Compound & Symmetry & Functional & Result \\
\hline
PtMgF5 & P1, no. 1 & r2SCAN & cell volume 213.1 Å³; number of formula units Z 2 \\
IrLa3O7 & Cmcm, no. 63 & r2SCAN & cell volume V (Z = 4) 638.0 Å³; volume per atom 14.50 Å³ \\
InGa2BP4 & R3m & MACE-MPA-0 (machine-learned potential) & volume of the conventional unit cell (hexagonal axes) 476.8 Å³; number of formula units Z 3 \\
Ga2SnSe3 & P63mc & r²SCAN+rVV10 & unit cell volume 323.6 Å³; number of formula units Z 2; volume per atom 26.97 Å³ \\
SnAgRhTi & F-43m, no. 216 & HISS & unit cell volume (Z = 4) 263.2 Å³; volume per atom 16.45 Å³ \\
NbGe2 & I4/mmm, no. 139 & PET-OMAD-S (machine-learned potential) & conventional cell volume (6 atoms) 95.78 Å³ \\
zinc-blende BP & F-43m, no. 216 & PBE & volume of the conventional unit cell (Z = 4) 95.22 Å³ \\
In3P2As & P3m1, no. 156 & SevenNet-l3i5 (machine-learned potential) & unit-cell volume 164.7 Å³; number of formula units Z 1; volume per atom 27.45 Å³ \\
TiNbHfN3 & P312, no. 149 & HSE06 & cell volume 130.1 Å³; number of atoms in the cell 12; volume per atom 10.85 Å³ \\
In6SbAs5 & P31m, no. 157 & MACE-MPA-0 (machine-learned potential) & volume of the unit cell 368.3 Å³; number of formula units Z 1; volume per atom 30.69 Å³ \\
In3Sc2YN6 & P3m1, no. 156 & r²SCAN+rVV10 & unit-cell volume (12 atoms) 149.2 Å³; volume per atom 12.44 Å³ \\
SnZnO2 & P4/nmm, no. 129 & PBE+D3(BJ) & volume of the conventional unit cell 118.7 Å³; number of formula units Z 2 \\
HfCuRbS3 & Cmcm, no. 63 & PBE & volume of the conventional unit cell 550.8 Å³; number of atoms in the cell 24; volume per atom 22.95 Å³ \\
PdCu2Ir2 & R-3m, no. 166 & mBEEF & unit cell volume (hexagonal axes) 195.8 Å³; number of formula units Z 3; volume per atom 13.05 Å³ \\
Si3SbAs2 & C2/m, no. 12 & r²SCAN+D4 & volume of the unit cell (24 atoms) 601.9 Å³ \\
PbSiGe2 & P-4m2, no. 115 & PBEsol & unit cell volume (4 atoms) 103.3 Å³ \\
BC6 & R-3, no. 148 & r2SCAN & unit-cell volume (hexagonal axes, Z = 6) 251.2 Å³ \\
HgWI6 & P-1 & HSE06+D3 & conventional cell volume (16 atoms) 548.0 Å³ \\
Lu2SSeH2 & P-3m1, no. 164 & r2SCAN & volume of the conventional unit cell 89.00 Å³; number of atoms in the cell 6; volume per atom 14.83 Å³ \\
CsCl-type PtSc & - & r²SCAN+D4 & cell volume (Z = 1) 35.12 Å³ \\
PdY & Cmcm, no. 63 & PBEsol & unit cell volume 172.5 Å³; number of atoms in the cell 8; volume per atom 21.56 Å³ \\
Bi2V2ZrSc & I4mm, no. 107 & PBEsol & volume of the unit cell (12 atoms) 242.2 Å³ \\
AuLiS2 & C2/m, no. 12 & HSE06 & unit cell volume (8 atoms) 155.1 Å³; volume per atom 19.39 Å³ \\
Al2NiRu & Fm-3m, no. 225 & PBEsol & unit cell volume 199.3 Å³; number of formula units Z 4; volume per atom 12.46 Å³ \\
Ag3Ni & P4/mmm, no. 123 & PET-OMat-S (machine-learned potential) & unit-cell volume (4 atoms) 63.65 Å³; volume per atom 15.91 Å³ \\
ZnHg5Se5Te & Pmm2, no. 25 & GAM & unit-cell volume (Z = 1) 390.3 Å³ \\
Cs2ReIBr5 & I4mm & r²SCAN+rVV10 & cell volume (18 atoms) 629.5 Å³ \\
Pb5STeSe3 & Imm2, no. 44 & GFN1-xTB (tight binding) & volume of the conventional unit cell (20 atoms) 528.6 Å³; volume per atom 26.43 Å³ \\
Ta3C2S & P6_3/mmc, no. 194 & PBEsol & unit cell volume 147.6 Å³; number of atoms in the cell 12 \\
TeSO4 & Ima2, no. 46 & r²SCAN+D4 & unit-cell volume 351.6 Å³; number of atoms in the cell 24 \\
ZnCaO2 & R-3m, no. 166 & PET-MAD-S 1.6 (machine-learned potential) & unit cell volume (hexagonal axes) 277.6 Å³; number of atoms in the cell 24; volume per atom 11.57 Å³ \\
Cs2NaGeSb2 & Ibam & r²SCAN+rVV10 & cell volume 891.4 Å³; number of formula units Z 4 \\